{"formula": "SrCaCo2In8", "sg": "Pmm2, no. 25", "xc": "r2SCAN", "unit cell volume [Å³]": 273.3, "number of atoms in the cell": 12}
{"formula": "TaV3Te8", "sg": "R-3m, no. 166", "xc": "rev-vdW-DF2", "unit cell volume (hexagonal axes) [Å³]": 938.5, "number of atoms in the cell": 36}
{"formula": "FeB-type HfSi", "sg": "Pnma", "xc": "PBEsol", "unit cell volume [Å³]": 134.2, "number of formula units Z": 4}
{"formula": "Ta5WSe3", "sg": "Pmmn, no. 59", "xc": "r2SCAN", "unit cell volume [Å³]": 348.3, "number of formula units Z": 2, "volume per atom [Å³]": 19.35}
{"formula": "Sc2GeSiO7", "sg": "Cm, no. 8", "xc": "PBE", "unit cell volume [Å³]": 271.1, "number of formula units Z": 2, "volume per atom [Å³]": 12.32}
{"formula": "Ce2YNi2Si2", "sg": "R-3m, no. 166", "xc": "r2SCAN", "unit cell volume (hexagonal axes) [Å³]": 391.6, "number of atoms in the cell": 21, "volume per atom [Å³]": 18.65}
{"formula": "indium(III) oxide", "sg": "R-3, no. 148", "xc": "PBEsol", "unit cell volume (hexagonal axes, Z = 6) [Å³]": 404.6}
{"formula": "Y3Sb", "sg": "P42/n, no. 86", "xc": "r2SCAN", "unit cell volume [Å³]": 961.0, "number of atoms in the cell": 32}
{"formula": "Ca3PdNi", "sg": "P21/m, no. 11", "xc": "r2SCAN", "unit cell volume (Z = 2) [Å³]": 250.3}
{"formula": "UNiGa5", "sg": "P4/mmm, no. 123", "xc": "PBEsol", "remark": "not the ground state", "unit cell volume [Å³]": 116.6, "number of atoms in the cell": 7}
{"formula": "WMoS2Se2", "sg": "Pm", "xc": "rev-vdW-DF2", "unit cell volume (6 atoms) [Å³]": 115.0, "volume per atom [Å³]": 19.17}
{"formula": "Zr7Mn2Te2", "sg": "Imm2", "xc": "r2SCAN", "unit cell volume (22 atoms) [Å³]": 480.7}
{"formula": "MgHg2ZnSe4", "sg": "I-42m, no. 121", "xc": "r2SCAN", "unit cell volume [Å³]": 430.1, "number of atoms in the cell": 16, "volume per atom [Å³]": 26.88}
{"formula": "CoNiGa2Ge2", "sg": "P-4m2", "xc": "r2SCAN", "unit cell volume [Å³]": 85.45, "number of formula units Z": 1}
{"formula": "W5Ag", "sg": "Cmmm, no. 65", "xc": "EAM (force field)", "unit cell volume [Å³]": 197.3, "number of formula units Z": 2, "volume per atom [Å³]": 16.44}
{"formula": "Pt3Cu4", "sg": "R3m, no. 160", "xc": "r2SCAN", "unit cell volume (hexagonal axes) [Å³]": 281.1, "number of formula units Z": 3}
{"formula": "NbWAlCu", "sg": "Pmm2, no. 25", "xc": "PBEsol", "unit cell volume [Å³]": 59.82, "number of atoms in the cell": 4}
{"formula": "Ba3Ag2P4", "sg": "C2/m", "xc": "PET-OMat-S (machine-learned potential)", "unit cell volume [Å³]": 465.0, "number of atoms in the cell": 18}
{"formula": "CuScTe2", "sg": "P3m1, no. 156", "xc": "r²SCAN+rVV10", "unit cell volume [Å³]": 102.2, "number of formula units Z": 1}
{"formula": "magnesium selenate", "sg": "Cmcm, no. 63", "xc": "r²SCAN+rVV10", "unit cell volume [Å³]": 284.6, "number of formula units Z": 4}
{"formula": "CaGaGe", "sg": "P63/mmc, no. 194", "xc": "r2SCAN", "unit cell volume [Å³]": 265.7, "number of formula units Z": 4, "volume per atom [Å³]": 22.14}
{"formula": "TiWMoCo", "sg": "Imm2", "xc": "EAM (force field)", "unit cell volume [Å³]": 122.7, "number of atoms in the cell": 8}
{"formula": "Ti4PtZn", "sg": "P4/mmm, no. 123", "xc": "PET-OMat-S (machine-learned potential)", "unit cell volume [Å³]": 97.37, "number of formula units Z": 1, "volume per atom [Å³]": 16.23}
{"formula": "cobalt distannide", "sg": "I4/mcm, no. 140", "xc": "PBEsol", "unit cell volume (12 atoms) [Å³]": 212.8}